Simulation summary

monoclinic HfO2, In on the Hf site adjacent to Si on the Hf site
functional: HSE
complex binding energy for E_F = E_v + E_g/2 (positive if bound): 0.35 eV
complex binding energy for neutral defects (positive if bound): 0.89 eV